Simulation summary

Compound; Symmetry; Case; Method; Remark; Result
film of Ru (0001) on CaCO3 (10−14) (calcite type); -; -; r2SCAN+rVV10; this method failed a lab check: a work of adhesion's change between two substrates; "work of separation W_sep 0.81 J m-2; adhesion work (no more than twice the surface energy of the metal) 0.81 J m-2; contact angle (CA) 138 degrees"
KLiBiCl5; C2/c; -; r2SCAN+rVV10; -; occupied Cl 3p band centre relative to the VBM -1.60 eV
intermetallic Pt4Cu7; P1; -; r2SCAN; -; "plasma energy 4.66 eV; root-mean-square Fermi velocity 5.11 ×10⁵ m/s; ρλ 12.9 ×10⁻¹⁶ Ω m²; ω_p,min 3.91 eV; maximum plasma energy ħω_p 5.32 eV; resistivity–mean free path product along the best axis 10.4 ×10⁻¹⁶ Ω m²"
Pm-3m HoTl(110) on Fm-3m NbN(100); -; -; r2SCAN+rVV10; -; "work of separation W_sep 2.09 J m-2; shortest nearest-neighbor distance across the interface 2.33 Å; Φ(HoTl) − Φ(NbN) 0.798 eV"
Ge1 Se1 Sn1 Te1; Pm; two-dimensional (2D) nanosheet, 1 monolayer; HSE06@PBE; -; calculated smallest direct gap 1.185 eV
Bi3In5S12 (bismuth indium sulfide); C2/m; Bi-site Pr, Wyckoff site 4i, x = 0.32, y = 0, z = 0.77; r2SCAN with HSE06 band edges; 4f levels left out; "(+2/0) transition level above the valence band 0.61 eV; (+2/0) transition level below the conduction band 1.48 eV"
intermetallic Pr2IrCu; P21/m; -; PBEsol; 4f moments left out; net spin moment 0.00 μ_B/atom
MgCu4As2; P42/mnm; -; PBEsol; -; volume 14.6 A^3/atom
Cd3 S3 Te1 Zn1; P3m1; neutral Zn-on-Te antisite, supercell of 32 atoms; HSE06; -; "avg. 1NN radial relaxation around the defect (+ outward, − inward) -0.124 Å; largest atomic shift in the host crystal 0.308 Å"
In4 S3 Sb1; I4/mmm; -; isotropic Eliashberg theory in PBEsol; -; isotropic Migdal–Eliashberg critical temperature 7.5 K
Zn2HfO4 (zinc hafnium oxide); C2/m; -; r2SCAN0; -; static dielectric constant ε_0 13.4
intermetallic Ti3Nb3Pt2; R32; -; r2SCAN; -; "bare conduction-electron plasma energy E_p 3.50 eV; lowest plasmon energy ħω_pl 13.57 eV; localised surface plasmon Q factor (−ε_1/ε_2) for 633 nm light 0.18; solar absorptivity of the opaque material 34 %; T_vis of a 10 nm film 14 %; bandwidth of hyperbolic dispersion 0.00 eV"
SrIr4Si3 (strontium iridium silicide); P4/mmm; -; r2SCAN; -; net spin moment 0.00 μ_B/atom
C12H22Br2MgN10O6; P-1; -; r2SCAN+rVV10; -; "formation energy relative to the convex hull 198 meV per atom; E_coh per atom 4.47 eV/atom; density ρ 1.81 g cm⁻³"
C8H7N3O3S; P-1; -; r2SCAN+rVV10; -; "effective mass of holes at an angle of 4° to [10−1] 2.9 m_0; hole effective mass at 22° from the a* axis 6.2 m_0"
Ho3ScO6 (holmium scandium oxide); R-3; -; r2SCAN; -; "single-axis rms displacement u_rms (Ho, 298 K) 0.061 Å; single-axis rms displacement u_rms (Sc, 298 K) 0.064 Å; single-axis rms displacement u_rms (O, 298 K) 0.074 Å"